Calculated properties

Calculations on Dy2Sb5 (space group P21/m) with r2SCAN+rVV10 yield a unit cell volume (28 atoms) of 784.8 Å³ and a volume per atom of 28.03 Å³.
Calculations on Au2 Be1 O4 (space group Fddd) with r2SCAN+rVV10 yield a unit cell volume of 624.4 Å³ and a number of formula units Z of 8.
With r2SCAN, we obtain for Ca6 F2 O7 Sn2 (space group P-3) a unit cell volume of 312.0 Å³ and a number of atoms in the cell of 17.
Calculations on W (space group Im-3m) with MACE-MPA-0 (machine-learned potential) yield a unit cell volume of 32.00 Å³ and a number of atoms in the cell of 2.
With SevenNet-0 (machine-learned potential), we obtain for Hf1 Mo1 N3 Ru1 (space group I4mm) (remark: doubtful: it relaxed to a cell whose proportions differ from the given one's by over 8%) a unit cell volume of 132.9 Å³ and a number of atoms in the cell of 12.
With SevenNet-l3i5 (machine-learned potential), we obtain for Co2 Cu2 Hf1 Zn2 Zr1 (space group P-4m2) a unit cell volume of 114.8 Å³, a number of formula units Z of 1 and a volume per atom of 14.35 Å³.
Calculations on Mo1 Ru1 (space group P-6m2) with LDA yield a unit cell volume of 27.96 Å³ and a number of formula units Z of 1.
With r2SCAN+rVV10, we obtain for C1 N2 Tl2 (space group P-1) a unit cell volume (Z = 3) of 295.7 Å³.
With rigid-ion Morse (force field), we obtain for O4 Si1 Ti1 (space group C2) a unit cell volume of 480.2 Å³ and a number of formula units Z of 4.
With r2SCAN, we obtain for Hf3 Pt5 (space group P4/mmm) a unit cell volume of 139.5 Å³, a number of atoms in the cell of 8 and a volume per atom of 17.44 Å³.
With PET-OMAD-S+D3(BJ) (machine-learned potential), we obtain for LiHS (space group Pmc21) a unit cell volume (Z = 4) of 170.2 Å³.
With r2SCAN, we obtain for Cd1 Mg5 S6 (space group Cm) a unit cell volume of 554.5 Å³ and a number of atoms in the cell of 24.
With PBE, we obtain for YNbO4 (space group P-4m2) a unit cell volume (6 atoms) of 70.68 Å³.
Calculations on Al1 La1 Pd1 Zn2 (space group Imm2) with r2SCAN+D3(BJ) yield a unit cell volume (Z = 2) of 193.3 Å³ and a volume per atom of 19.33 Å³.
Calculations on Nb3 Ta1 Te4 Ti4 (space group I4mm) with r2SCAN+D3(BJ) yield a unit cell volume (24 atoms) of 503.1 Å³ and a volume per atom of 20.96 Å³.
Calculations on YTiN (space group P4/nmm) with r2SCAN yield a unit cell volume of 96.52 Å³ and a number of atoms in the cell of 6.